compound & space group & theory & result \\
\hline
Ba$_6$Mn$_5$OS$_{15}$ & C222$_1$ & r2SCAN & E(VB) − E(VB−1) in the spin channel of the valence-band maximum 0.00 eV \\
Li$_2$Sr$_6$Cr$_2$ON$_8$ & P$\bar{1}$ & r2SCAN & energy separation between the two highest valence bands 0.03 eV \\
Al8NP7 & P-4m2 & PBEsol & lowest q = 0 optical phonon frequency ν$_{opt}$ (minus sign if imaginary) 118.9 cm^-1 \\
Sc$_2$Cu$_2$In & P4$_2$/mnm & r2SCAN & 3d orbital population per Sc atom (occupied states) 1.9; barycentre of the filled part of the Sc 3d band referenced to the Fermi energy -1.80 eV; 3d orbital population per Cu atom (occupied states) 9.7; barycentre of the filled part of the Cu 3d band referenced to the Fermi energy -3.40 eV; 5s orbital population per In atom (occupied states) 1.2; barycentre of the filled part of the In 5s band referenced to the Fermi energy -5.84 eV \\